- gamma-CuBr (space group F-43m, #216): PBEsol, with HSE06's band energies ambipolar mobility μa 50 cm2/V·s
- Y4RuTe3 (space group Cmmm, #65): r2SCAN+rVV10 electric field gradient Vzz at Ru 19.6 ×10²¹ V/m², asymmetry parameter η of the Ru EFG tensor 0.29, modulus of the ruthenium nuclear quadrupole coupling e²Qq/h 219 MHz, highest ν_NQR(Ru) 64.5 MHz
- Ba4GeBi (space group C2/c, #15): r²SCAN cell volume per atom 45.5 Å3/atom
- Ba2PtZn2(100) surface (space group C2/m, #12), Ba-terminated, with Zn, Pt and Zn beneath: r²SCAN mean in-plane tensile surface stress 0.1 N/m
- Ni2VSe4 (space group C2/m, #12): r²SCAN 46 component of the elastic stiffness tensor in Voigt notation -0.8 GPa
- BiInIrO6 (space group P-31c, #163): r²SCAN logarithmic derivative of the magnetic moment with respect to volume 1.21, K 110 GPa
- Ca2IrSi (space group R3m, #160): r2SCAN+rVV10 average QTAIM atomic volume of Ca 26.6 Å3, average QTAIM atomic volume of Ir 38.9 Å3, average QTAIM atomic volume of Si 17.8 Å3
- Li5AlCl8 (space group Cmmm, #65): r2SCAN + SOC valence-band spin splitting Δv 0.00 meV, valence-band spin-splitting constant 0.00 eV Å, CB spin splitting 0.00 meV, conduction band spin splitting parameter αc 0.00 eV Å
- Li2V18O39 (space group C2/m, #12): r2SCAN+U orbital-resolved DOS at EF for V 3d (eV⁻¹ per V atom) 0.24, orbital-resolved DOS at EF for O 2p (eV⁻¹ per O atom) 0.033
- Zn (0001) deposited on V-terminated V2AlC (0001) (211 MAX structure): r2SCAN+rVV10 ideal work of separation (W_sep) 3.30 J/m2, work of adhesion (lesser of the work of separation and twice the metal surface energy) 1.15 J/m2, θc 0 degrees, interfacial distance 2.14 angstrom
- In5Bi6 (space group Immm, #71): r2SCAN+rVV10 real part of the relative permittivity at 633 nm -23, imaginary part of the dielectric function at 633 nm 30
- Be4SeO3 (space group P-43m, #215): GGA-PBEsol cell volume per atom 9.1 Å3/atom
- 1L-SnO supported on AuAl2 (111): r2SCAN+rVV10 (remark: the sheet didn't stay whole) unrelaxed work of adhesion 0.916 J/m2, interlayer distance 2.588 angstrom, work function Φ of the contact 4.473 eV
- perovskite CaHfS3, mobile holes (h⁺): r2SCAN + SOC maximum PF/τ at 300 K 8.1 ×10¹⁰ W/(m K² s), maximum PF/τ at 600 K 21 ×10¹⁰ W/(m K² s), maximum PF/τ at 900 K 34 ×10¹⁰ W/(m K² s)
- RbAgScCl6 (space group C2): r2SCAN+rVV10 convex hull distance ΔE_hull 62 meV atom⁻¹, cohesive energy (E_coh) 3.60 eV per atom, calculated density 2.80 g/cm3
- Bi2MgZrO6 (space group R3, #146): r²SCAN (remark: without LO-TO splitting) highest Γ-point phonon frequency 685 cm-1
- cubic RuS2 (100) on top of orthorhombic Sr3Sn2O7 (100): r2SCAN+rVV10 with HSE06 band edges valence-band edge of RuS2 above that of Sr3Sn2O7 1.32 eV, conduction-band edge of RuS2 above that of Sr3Sn2O7 -1.06 eV
- ordered Ga0.25Al0.75As0.25Sb0.75 (space group Amm2, #38): N12 calculated bandgap energy 0.00 eV
- C10H16N6O6 (space group P21/c, #14): r2SCAN+rVV10 formation enthalpy -0.22 eV per atom
- Ba2PtCuSb2 (space group Amm2): vdW-DF2 cell volume per atom 32.7 Å3/atom
- Y4Se3SCl4 (space group Fmm2, #42): r2SCAN+D3(BJ) distance from Y to its farthest first-shell neighbor 2.864 angstrom
- delta-UO3, point defect O_i: r2SCAN with HSE06 band edges (remark: The perfect crystal gains by a distortion that a defect or a carrier set off in another calculation, so it is probably unstable at 0 K, and these numbers are for the undistorted form) E_ZPL (electron capture, initial charge +1) 2.15 eV, reorganization energy for electron capture by the q = +1 defect 0.97 eV, avg. phonon energy (e⁻ capture at q = +1) 72 meV, classical electron capture barrier for charge state +1 0.36 eV, vertical emission energy for radiative electron capture by the +1 state 1.18 eV, PL FWHM (300 K, electron capture, initial charge +1) 0.66 eV
- La2Pd3Al4Ge (space group P-4m2, #115): r²SCAN modulus of the germanium nuclear quadrupole coupling e²Qq/h 52.6 MHz, highest ν_NQR(Ge) 8.76 MHz
- Pd8SbSe2(100) surface (space group C2/m, #12), d_slab = 13.9 Å: LDA average DOS within approximately ±0.2 eV of the Fermi level 0.490 states/eV per atom